DFT results

| crystal | space group | case | theory | mean surface energy [J/m²] | mean tensile surface stress averaged over directions [N/m] |
|---|---|---|---|---|---|
| ThCr2Si2-type SrCo2Si2(0 0 1) surface | - | Si termination above 2 Co and, on the other side, Sr termination above Si | r²SCAN | 1.22 | 0.6 |
| Mn5GeB2(1 0 1) surface | I4/mcm | Mn termination above Mn and B and, on the other side, Mn termination above B, Mn and Ge | r²SCAN | 2.10 | 1.0 |
| Hf4CoP(0 0 1) surface | P4/mcc | 4 Hf termination above CoP and, on the other side, CoP termination above 4 Hf | r²SCAN | 2.03 | 1.0 |
| ScCo6Ge4(10-10) surface | P-6m2 | a half-occupied layer of Sc termination above Co and, on the other side, a half-occupied layer of Sc termination above 2 Co | r²SCAN | 1.92 | -0.5 |
| Sc2ZrZnN | P4/mmm | (101) surface, ending in ScZnN over ScZr and, on the other side, ending in ScZr over ScZnN | r²SCAN | 2.09 | 1.5 |
| Ti3VC2(1 1 0) surface | Imma | Ti termination above TiVC and, on the other side, C termination above Ti | r²SCAN | 2.69 | 0.7 |
| ordered HgTe0.8Se0.2(0001) surface | R3m | Hg termination above Se and, on the other side, Te termination above Hg, Te, Hg, Te, Hg and Te | r2SCAN+rVV10 | 0.48 | -0.2 |